Within r2SCAN+rVV10, Mg$_{22}$SnTe$_{24}$ (magnesium tin telluride) (P-42m, no. 111) is found to have a shear modulus G of 13 GPa and a Young's modulus of elasticity of 35 GPa.